DFT results

formula & symmetry & theory & mean Bader basin volume (K) [Å³] & mean Bader basin volume (Sr) [Å³] & mean Bader basin volume (Br) [Å³] \\
\hline
Br$_{7}$KSr$_{3}$ & No. 63 & r2SCAN+rVV10 & 21.2 & 20.3 & 41.1 \\